We ran r2SCAN on Mn2ScO5 in Cmcm and found that its unit cell volume (32 atoms) is 364.8 Å³. When AgAuSn2 in P3m1 is calculated with PBE, the unit cell volume is 286.2 Å³, the number of atoms in the cell is 12 and the volume per atom is 23.85 Å³. We ran r2SCAN on YSc2P3 in P-3m1 and found that its unit cell volume is 120.9 Å³ and its number of atoms in the cell is 6. When HfN2Zr in R-3m is calculated with r2SCAN, the unit cell volume (hexagonal axes) is 141.6 Å³ and the number of atoms in the cell is 12. We ran r2SCAN+rVV10 on BeTi2N3 in R3m and found that its unit cell volume (hexagonal axes, 18 atoms) is 162.5 Å³. When FeCo4 in Immm is calculated with PET-OMat-S (machine-learned potential), the unit cell volume is 110.5 Å³, the number of formula units Z is 2 and the volume per atom is 11.05 Å³. When IrPt2 in Immm is calculated with r2SCAN, the unit cell volume (Z = 2) is 89.50 Å³. When IrCu in R-3m is calculated with optB88-vdW, the unit cell volume (hexagonal axes, Z = 3) is 81.21 Å³ and the volume per atom is 13.53 Å³. When BrCl in P21/c is calculated with rVV10, the unit cell volume (Z = 4) is 237.9 Å³ and the volume per atom is 29.74 Å³. We ran vdW-DF3-opt2 on CdSTe2Zn2 in I-4m2 and found that its unit cell volume (12 atoms) is 327.9 Å³. When AuPtRhY in Pmmm is calculated with PBEsol, the unit cell volume (Z = 1) is 67.95 Å³. We ran r2SCAN on Ir2Ti3W in P4/mmm and found that its unit cell volume is 90.89 Å³ and its number of formula units Z is 1. We ran r2SCAN+rVV10 on AlLu in Pbcm and found that its unit cell volume (Z = 8) is 345.0 Å³. We ran rigid-ion Morse (force field) on Cu2O in Pn-3m and found that its unit cell volume is 77.88 Å³ and its number of formula units Z is 2. We ran r2SCAN on La4Ni2InB6 in R-3m and found that its unit cell volume (hexagonal axes, 39 atoms) is 619.3 Å³ and its volume per atom is 15.88 Å³. When Ba3Ca3Mo2N8 in P212121 is calculated with r2SCAN, the unit cell volume is 1166 Å³ and the number of formula units Z is 4. When Ba4ClIN2 in R-3m is calculated with r2SCAN+rVV10, the unit cell volume (hexagonal axes) is 702.0 Å³, the number of atoms in the cell is 24 and the volume per atom is 29.25 Å³. When Ga3B2P2Sb3 in I-4m2 is calculated with r2SCAN, the unit cell volume (20 atoms) is 420.3 Å³. We ran r2SCAN on Mn4Ir3Al in I-4m2 and found that its unit cell volume (16 atoms) is 221.1 Å³ and its volume per atom is 13.82 Å³. When CdRh4Zn2Ge in P4/mmm is calculated with PET-OMat-S (machine-learned potential), the unit cell volume is 116.9 Å³ and the number of formula units Z is 1. We ran SevenNet-0 (machine-learned potential) on 2H-silver indium oxide in P63/mmc and found that its unit cell volume (8 atoms) is 123.4 Å³. We ran LDA on Br6CaRbSb in P312 (remark: doubtful: it relaxed to a cell whose proportions differ from the given one's by over 8%) and found that its unit cell volume (9 atoms) is 314.0 Å³ and its volume per atom is 34.89 Å³. When CHf4N3 in P63mc is calculated with r2SCAN, the unit cell volume is 189.6 Å³ and the number of atoms in the cell is 16. We ran r2SCANh on O32Sn11TeTi4 in Fmmm and found that its unit cell volume (Z = 4) is 2241 Å³ and its volume per atom is 11.67 Å³. When TlBa6Lu2Ta3O18 in I4/m is calculated with HSEsol, the unit cell volume (Z = 2) is 862.8 Å³. When Rh5TlAl4 in P4/mmm is calculated with r2SCAN, the unit cell volume is 141.4 Å³, the number of atoms in the cell is 10 and the volume per atom is 14.14 Å³. We ran PBEsol on AlGa in R-3m and found that its unit cell volume (hexagonal axes, 6 atoms) is 100.7 Å³. We ran r2SCAN on lanthanum scandium oxide in P42mc and found that its unit cell volume is 533.2 Å³ and its number of formula units Z is 8. We ran GFN1-xTB (tight binding) on 3R-WS2 in R3m and found that its unit cell volume (hexagonal axes) is 152.5 Å³ and its number of formula units Z is 3. We ran revPBE on InKS2 in C2/c and found that its unit cell volume (64 atoms) is 1979 Å³ and its volume per atom is 30.92 Å³. We ran PET-OMat-S+D3(BJ) (machine-learned potential) on YSc2Ga3N6 in C2 and found that its unit cell volume is 264.5 Å³ and its number of formula units Z is 2. When Rb2AgFeF6 in Fm-3m is calculated with r2SCAN+U, the unit cell volume is 650.8 Å³, the number of atoms in the cell is 40 and the volume per atom is 16.27 Å³.